Calculated properties

Within SCAN+rVV10, Mg$_{2}$HgZnSe$_{2}$S$_{2}$ [C2, No. 5] is found to have a hole mass (harmonic mean over directions) of 0.417 m_e and an energy of mixing from Mg2HgZnSe4 and Mg2HgZnS4 in the I-42m structure of 3.485 meV/atom.